Simulation summary

DFT-LDA run on SbSe2 in R-3m, #166 (remark: doubtful: it relaxed to a cell whose proportions differ from the given one's by over 8%) finished: DOS within ~0.2 eV of E_F = 0.596 states/eV per atom
SCAN run on ordered Ta1.5Nb0.5Mo in P4/mmm, #123 finished: DOS within ~0.2 eV of E_F = 0.895 states/eV per atom
rSCAN run on HfZr2S2Se2Te2 in Cm, #8, +2.4% biaxial strain in (001), no Poisson relaxation finished: DOS within ~0.2 eV of E_F = 0.057 states/eV per atom
r²SCAN+SOC run on U2NiAgSn2 in P-6m2 finished: DOS within ~0.2 eV of E_F = 1.066 states/eV per atom, max. atomic spin moment m_s = 2.612 Bohr magnetons, highest atom-resolved orbital moment m_L in absolute value = 1.063 Bohr magnetons
WC run on DyCuPb in P63mc, #186 (remark: doubtful: the run may have ended in a false, metastable or unconverged electronic or spin state) finished: DOS within ~0.2 eV of E_F = 0.190 states/eV per atom, spin polarisation in the vicinity of the Fermi level = 26.97 %, max. atomic spin moment m_s = 5.085 Bohr magnetons
hybrid DFT (HSE06) run on TiTaAgAl in Pmmm, #47, using the TiTaRuAl cell parameters finished: DOS within ~0.2 eV of E_F = 0.710 states/eV per atom, mean Fermi velocity ⟨v_F⟩ = 5.111 10⁵ m/s
r²SCAN+SOC run on MgYZn2Al in I-4m2, #119, using the MgYZn2In cell parameters finished: DOS within ~0.2 eV of E_F = 0.434 states/eV per atom
DFT (r2SCAN) run on Ti3Ga in Pm-3m, #221, (1 1 1) slab, slab thickness = 13.7 Å finished: DOS within ~0.2 eV of E_F = 1.198 states/eV per atom